Calculated properties

Co4Hf3Sc (#47)
functional: r²SCAN
shear modulus: 82.3 GPa
E: 207 GPa
lateral contraction ratio ν: 0.26
ρ_calc: 10.7 g/cm3
bulk modulus: 142 GPa
elastic anisotropy (universal index): 0.01

IrMnBaAs2 (#119)
functional: r²SCAN
shear modulus: 33.9 GPa
E: 88.2 GPa
lateral contraction ratio ν: 0.30
ρ_calc: 8.21 g/cm3
bulk modulus: 73.2 GPa
elastic anisotropy (universal index): 0.43

Pt3Mo (#59)
functional: r²SCAN
shear modulus: 104 GPa
E: 279 GPa
lateral contraction ratio ν: 0.34
ρ_calc: 18.6 g/cm3
bulk modulus: 290 GPa
elastic anisotropy (universal index): 0.63

FeBiCaB2O7 (#35)
functional: r²SCAN
shear modulus: 62 GPa
E: 162 GPa

Co4Ni5 (I4/mmm)
functional: r²SCAN
shear modulus: 92 GPa
E: 242 GPa

Mn2Ti4Sc (#139)
functional: r²SCAN
shear modulus: 40 GPa
E: 104 GPa

Ga2Ge2O7 (#14)
functional: r²SCAN
shear modulus: 56.2 GPa
E: 146 GPa
lateral contraction ratio ν: 0.29
ρ_calc: 5.02 g/cm3
bulk modulus: 112 GPa
elastic anisotropy (universal index): 0.24

CuTa5Ge2 (#140)
functional: r²SCAN
shear modulus: 109 GPa
E: 278 GPa

AgNi4Ta (#216)
functional: r²SCAN
shear modulus: 104 GPa
E: 270 GPa
lateral contraction ratio ν: 0.30
ρ_calc: 11.7 g/cm3
bulk modulus: 225 GPa
elastic anisotropy (universal index): 0.11

Sc3In (Pm-3m)
functional: r²SCAN
shear modulus: 44 GPa
E: 107 GPa

ScCa2SbO6 (#11)
functional: r²SCAN
shear modulus: 91.7 GPa
E: 231 GPa
lateral contraction ratio ν: 0.26
ρ_calc: 4.66 g/cm3
bulk modulus: 159 GPa
elastic anisotropy (universal index): 0.05

Ga2Ba4Te2S5 (#127)
functional: r²SCAN+rVV10
shear modulus: 25.7 GPa
E: 64.2 GPa
lateral contraction ratio ν: 0.25
ρ_calc: 5.00 g/cm3
bulk modulus: 42.2 GPa
elastic anisotropy (universal index): 0.09

Zn3Mg8GeTe12 (#1)
functional: r²SCAN+rVV10
shear modulus: 10 GPa
E: 29 GPa

Mg3CuYS5 (#58)
functional: r²SCAN
shear modulus: 33 GPa
E: 86 GPa

Ta14NbMo (Cmmm)
functional: r²SCAN
shear modulus: 65.9 GPa
E: 178 GPa
lateral contraction ratio ν: 0.35
ρ_calc: 15.8 g/cm3
bulk modulus: 204 GPa
elastic anisotropy (universal index): 0.01

simmonsite AlLiNa2F6
functional: r²SCAN
shear modulus: 36.6 GPa
E: 92.7 GPa
lateral contraction ratio ν: 0.27
ρ_calc: 3.11 g/cm3
bulk modulus: 65.9 GPa
elastic anisotropy (universal index): 0.25

Zn2SrAs2 (#164)
functional: r²SCAN+rVV10
shear modulus: 39 GPa
E: 97 GPa

hexagonal InMnO3 (#185)
functional: r²SCAN+U
shear modulus: 69 GPa
E: 184 GPa

MoIn20Au3Se32 (#8)
functional: r²SCAN+rVV10
shear modulus: 15 GPa
E: 40 GPa

Ir2SrBaN2 (#115)
functional: r²SCAN
shear modulus: 53.0 GPa
E: 138 GPa
lateral contraction ratio ν: 0.30
ρ_calc: 8.99 g/cm3
bulk modulus: 105 GPa
elastic anisotropy (universal index): 3.2

NiBiSbO6 (#102)
functional: r²SCAN+U
shear modulus: 82.5 GPa
E: 214 GPa
lateral contraction ratio ν: 0.30
ρ_calc: 7.54 g/cm3
bulk modulus: 171 GPa
elastic anisotropy (universal index): 1.6

CuRhCaGe2 (#119)
functional: r²SCAN
shear modulus: 39.1 GPa
E: 104 GPa
lateral contraction ratio ν: 0.32
ρ_calc: 6.62 g/cm3
bulk modulus: 97.7 GPa
elastic anisotropy (universal index): 0.42

Zn2NF (#33)
functional: r²SCAN
shear modulus: 17.9 GPa
E: 47.2 GPa

AlSiCN (#156)
functional: r²SCAN
shear modulus: 160 GPa
E: 385 GPa